Within r2SCAN shifted to the HSE06 gap, BaCuF<sub>7</sub>In in C2/c is found to have a zero-frequency electronic refractive index of 1.50, a high-frequency dielectric constant of 2.24, an index of refraction at 589 nm of 1.50, a birefringence in the long-wavelength limit of 0.042, a birefringence Δn at 589 nm of 0.044 and a V<sub>d</sub> of 93.
Within r2SCAN, Dy<sub>5</sub>Mg<sub>24</sub> in I-43m is found to have an imaginary dielectric function ε<sub>2</sub> (interband only) at 3 eV of 8.4 and an imaginary dielectric function ε<sub>2</sub> (interband only) at 5 eV of 2.7.
BiGdO<sub>3</sub> in R-3 was studied in r2SCAN and HSE06, where its highest polar LO phonon frequency equals 611 cm-1.
Within HSEsol, CaCuGe in P4/nmm is found to have a frequency of the lowest Γ-point optical mode (negative values denote imaginary frequencies) of 80.15 cm-1.
Within HSE06, In<sub>2</sub>Se<sub>5</sub> (100) in I4/m (top layer 2 Se, then In<sub>2</sub>Se, from the bulk band edges) is found to have a surface ionization potential of 6.55 eV.
Within HSE06+D3, CO in Pnma (at 0.5 GPa) is found to have a mean atomic volume of 19.8 Å3/atom.
Within r2SCAN, Pd<sub>9</sub>Sn<sub>2</sub>Ta in P4/mmm is found to have a formation energy of -0.50 eV per atom.
H<sub>5</sub>NaO<sub>6</sub>P<sub>2</sub> in Cc was studied in r2SCAN shifted to the HSE06 gap, where its n(589 nm) at 3° from the a axis equals 1.55, its refractive index for 589 nm light polarised parallel to the b-axis equals 1.55 and its 589 nm index of refraction with vibration direction nearly normal to (001) equals 1.56.
Within HSE06, a substitutional nitrogen impurity at the oxygen site (N<sub>O</sub>) in calcium ferrite-type magnesium aluminate (4c site (0.3, 0.25, 0.83)) is found to have a (1+/0) charge transition level above the VBM of 0.71 eV, a (1+/0) charge transition level below the CBM of 6.43 eV, a (0/1-) charge transition level above the VBM of 1.94 eV and a (0/1-) charge transition level below the CBM of 5.19 eV.
Within HSE06+D3, Ge<sub>7</sub>H<sub>18</sub>O<sub>23</sub> in R3 is found to have a formation energy of -1.32 eV per atom.
Pd<sub>3</sub>Rh<sub>3</sub>Sc<sub>2</sub> in Pmmm was studied in r2SCAN, where its principal component of the electric field gradient at the scandium site equals 0.35 ×10²¹ V/m², its η<sub>Q</sub>(Sc) equals 0.73, its magnitude of C<sub>Q</sub>(Sc) equals 1.87 MHz and its highest Sc NQR frequency equals 0.379 MHz.
Within HSE06, CuInSn<sub>2</sub> in P4/mmm (remark: doubtful) is found to have a ⟨v<sub>F</sub>⟩ of 11.04 10⁵ m/s.
MnHfSe4 in P2/m (at 600 K) was studied in r2SCAN+rVV10, where its frequency below which phonons contribute 50% of κ<sub>L</sub> in 100 nm grains equals 45 cm-1 and its frequency below which phonons contribute 90% of κ<sub>L</sub> in 100 nm grains equals 109 cm-1.
Within r2SCAN, NiP<sub>2</sub>Zr in P4/nmm is found to have a bulk modulus B of 162 GPa.
pyrite iron disulfide was studied in HSE06, where its calculated min. direct gap equals 2.23 eV and its bandgap calculated with spin–orbit coupling (SOC) equals 2.23 eV.
Within HSE06, a substitutional chlorine impurity at the oxygen site (Cl<sub>O</sub>) in silver zinc phosphate in P2<sub>1</sub>/c (4e site (0.07, 0.12, 0.19)) is found to have a (1+/1-) charge transition level above the VBM of 2.85 eV and a (1+/1-) charge transition level below the CBM of 0.74 eV.
Co2WSi3 in P-4m2 was studied in HSE06, where its calculated lowest direct bandgap equals 0.856 eV.
Within PET-OMAD-S (machine-learned potential), CsGeI<sub>6</sub>Sb in P312 is found to have a bulk modulus B of 9 GPa.
Pd<sub>3</sub>Se<sub>16</sub>Ta<sub>4</sub> in C2/m was studied in r2SCAN+rVV10, where its Ta–Se nearest-neighbor distance equals 2.44 Å and its Pd–Se nearest-neighbor distance equals 2.50 Å.
Within r2SCAN, TiZn<sub>3</sub>Zr<sub>2</sub> in P4/mmm is found to have an elastic stiffness constant C<sub>11</sub> of 154 GPa, an elastic stiffness constant C<sub>12</sub> of 95.9 GPa, an elastic stiffness constant C<sub>13</sub> of 101 GPa, an elastic stiffness constant C<sub>33</sub> of 156 GPa, an elastic stiffness constant C<sub>44</sub> of 85.6 GPa and an elastic stiffness constant C<sub>66</sub> of 86.2 GPa.
Within r2SCAN+rVV10 shifted to the HSE06 gap, Bi2Se2IBr in P3m1 is found to have a n(E ⊥ c) at 589 nm of 3.63 and a refractive index along the c axis at 589 nm of 3.25.
Nb2CrMn3Ni6 in C2/m was studied in PBEsol (remark: doubtful), where its mean density of states in a window of roughly ±0.4 eV centred on E<sub>F</sub> equals 0.673 states/eV per atom, its spin polarization near the Fermi level equals -46.16 % and its largest local magnetic moment (spin contribution) equals 2.436 μB.
Within r2SCAN+rVV10, P4/nmm BiOCl(001) on Pnma CaTiO3(010) is found to have an ideal work of separation (W<sub>sep</sub>) of 0.522 J m⁻², a smallest cross-interface atomic separation of 2.75 Å and a potential step due to the interface dipole of -0.779 eV.
The bismuth self-interstitial (Bi<sub>i</sub>) in BaBi<sub>2</sub>O<sub>4</sub> in C2/m (in the growth limit that most favours this defect) was studied in r2SCAN+rVV10 with HSE06 band edges (remark: further charges may be stable), where its formation energy ΔE<sub>f</sub> with the Fermi level at the center of the bandgap equals 2.33 eV.